When K3DyV2O8 in P-3m1 is calculated with r2SCAN (remark: 4f levels left out), the energy above hull is 6 meV/atom and the density is 3.71 g/cm³.
We ran r2SCAN+rVV10 on C32H22CuN8O4S4 in P1 and found that its energy above hull is 365 meV/atom, its cohesive energy is 5.08 eV/atom and its density is 1.65 g/cm³.
When RbCrUO6(NO3) in No. 14 is calculated with r2SCAN, the energy above hull is 0.0 meV/atom, the cohesive energy is 5.05 eV/atom, the density is 3.98 g/cm³ and the formation energy with spin-orbit coupling is -1.975 eV/atom.
We ran r2SCAN+rVV10 on Be2(AsO4)(OH)·2H2O in No. 14 and found that its energy above hull is 0.0 meV/atom, its cohesive energy is 4.51 eV/atom and its density is 2.44 g/cm³.